Calculations on SrLa2Zn3 (space group P4/mmm) with r2SCAN yield a computed bandgap of 0.00 eV.
With r2SCAN, we obtain for Y$_4$Ni$_2$Ag$_5$ (space group P2/m, #10) a shortest Ni–Ni distance of 2.46 angstrom, a shortest Ni–Ag distance of 2.73 angstrom, a shortest Y–Ni distance of 2.74 angstrom and a shortest Ag–Ag distance of 2.83 angstrom.
Calculations on LuScTa2O8 (space group C2) with HSEsol yield a computed bandgap of 5.41 eV.
With PBEsol, we obtain for MgCd$_3$S$_2$Se$_2$ (space group R3m, #160) an average volume per atom of 20.5 Å³/atom.
With r²SCAN+rVV10, we obtain for Cs$_3$Er$_2$Br$_9$ (space group R$\bar{3}$c, #167) (remark: 4f levels left out) a ΔE$_{hull}$ of 0.0 meV/atom and a ρ$_{calc}$ of 4.85 g/cm3.
Calculations on YNi$_2$P$_2$ (space group Fddd, #70) with PBEsol yield a N(E) within ~0.2 eV of E$_F$ of 0.351 states/eV per atom.
Calculations on Li on Be's site in La3BeAlS7 (space group P63) with r²SCAN with HSE06 band edges yield an E(1+/0) - E$_{VBM}$ of 0.51 eV, an E$_{CBM}$ - E(1+/0) of 2.49 eV, an E(0/1−) - E$_{VBM}$ of 0.56 eV and an E$_{CBM}$ - E(0/1−) of 2.44 eV.
Calculations on RbSrNbS4 (space group P21/m) with HSE06 yield a computed min. direct gap of 3.07 eV and a bandgap calculated with spin–orbit coupling (SOC) of 3.06 eV.
With r²SCAN+U, we obtain for Ba$_2$BiCoO$_5$ (space group Cmc2$_1$, #36) a shortest Co–O distance of 1.82 angstrom, a shortest Bi–O distance of 2.07 angstrom and a shortest Ba–O distance of 2.62 angstrom.
With r²SCAN+rVV10 with HSE06 band edges, we obtain for the cubic ZnS(110)/MgSe$_2$(110) interface a valence band offset ΔE$_v$ (positive if lower in MgSe$_2$) of -0.51 eV and a conduction band offset ΔE$_c$ (positive if lower in MgSe$_2$) of 0.23 eV.
Calculations on Rh8ZnGeSi2 (space group Pm) with PBEsol yield a ρ(300 K) of 48.8 uOhm cm.
Calculations on Y$_2$VMoSi$_2$C (space group Cm, #8) with r2SCAN yield a DOS at E$_F$ of 0.41 per eV per atom.